First-principles data

Task: estimate the r²SCAN result for Cu2HgGeTe3S [Cm].
Answer: volume of the conventional unit cell (16 atoms) 420.3 Å³ and volume per atom 26.27 Å³

Task: estimate the r²SCAN result for monoclinic MgPt2Al [P2_1, #4].
Answer: volume of the conventional unit cell 121.8 Å³ and number of formula units Z 2

Task: estimate the HSE06 result for cubic Cs2CuSbCl6 [Fm-3m, #225].
Answer: volume of the conventional unit cell 1156 Å³, number of formula units Z 4 and volume per atom 28.89 Å³

Q: What does PBEsol give for tetragonal FeNi5Zn2C2 [I4/mmm, #139]?
A: The volume of the conventional unit cell is 204.8 Å³ and the number of atoms in the cell is 20.

Q: What does r²SCAN give for LiLu2Ru [Fm-3m]?
A: The volume of the conventional unit cell (Z = 4) is 309.0 Å³.

Task: estimate the GFN1-xTB (tight binding) result for monoclinic Ge5C3 [Pm, #6].
Answer: volume of the conventional unit cell (8 atoms) 122.5 Å³

Q: What does PET-OMat-S (machine-learned potential) give for rhombohedral MgIrP2 [R3m, #160]?
A: The volume of the conventional unit cell (hexagonal axes) is 251.5 Å³ and the number of atoms in the cell is 12.

Task: estimate the PET-MAD-S 1.6 (machine-learned potential) result for rhombohedral lithium nitrate [R-3c, #167].
Answer: volume of the conventional unit cell (hexagonal axes) 284.7 Å³ and number of atoms in the cell 30

Task: estimate the revPBE+D3 result for vacancy-ordered double perovskite rubidium hexabromotellurate(IV).
Answer: volume of the conventional unit cell (36 atoms) 1274 Å³

Q: What does PET-OMat-S (machine-learned potential) give for hexagonal Li2NbVSe4 [P-6m2, #187]?
A: The volume of the conventional unit cell is 142.4 Å³ and the number of atoms in the cell is 8.

Task: estimate the r²SCAN result for triclinic Ag2ScRuO5 [P1, #1].
Answer: volume of the conventional unit cell 716.0 Å³ and number of atoms in the cell 54

Task: estimate the r²SCAN result for tetragonal Hg4SeSTe2 [I-4, #82].
Answer: volume of the conventional unit cell 504.1 Å³ and number of formula units Z 2

Q: What does r²SCAN give for TlY5Te5 [C2/m]?
A: The volume of the conventional unit cell is 709.9 Å³ and the number of formula units Z is 2.

Task: estimate the r²SCAN result for In4Si [P21/m].
Answer: volume of the conventional unit cell 1036 Å³ and number of atoms in the cell 40

Q: What does SevenNet-l3i5 (machine-learned potential) give for orthorhombic In2GaAlAs4 [Amm2, #38]?
A: The volume of the conventional unit cell is 425.9 Å³ and the number of formula units Z is 2.

Q: What does HSE06+D3 give for gallium mononitride?
A: The volume of the conventional unit cell (Z = 2) is 44.48 Å³ and the volume per atom is 11.12 Å³.

Task: estimate the PBE result for Ca4TiN4 [P-1].
Answer: volume of the conventional unit cell 286.6 Å³ and number of atoms in the cell 18

Task: estimate the r²SCAN result for orthorhombic Sc3RuC4 [Immm, #71].
Answer: volume of the conventional unit cell (16 atoms) 184.0 Å³ and volume per atom 11.50 Å³

Q: What does WC give for monoclinic dibismuth tritelluride [P2_1/m, #11]?
A: The volume of the conventional unit cell (10 atoms) is 346.7 Å³.

Task: estimate the r²SCAN result for Sc2Zr2N2S3 [R-3m].
Answer: volume of the conventional unit cell (hexagonal axes) 434.2 Å³ and number of formula units Z 3

Task: estimate the PBE+U result for tetragonal SrGd2Sc2O7 [I4/mmm, #139].
Answer: volume of the conventional unit cell 334.3 Å³ and number of formula units Z 2

Q: What does PBEsol give for monoclinic VMoTe4 [P2/m, #10]?
A: The volume of the conventional unit cell (Z = 1) is 149.2 Å³.

Q: What does PBEsol give for cubic InAl [Fd-3m, #227]?
A: The volume of the conventional unit cell is 345.2 Å³ and the number of formula units Z is 8.

Task: estimate the PBE result for Si5Sn [R32].
Answer: volume of the conventional unit cell (hexagonal axes) 324.0 Å³ and number of formula units Z 3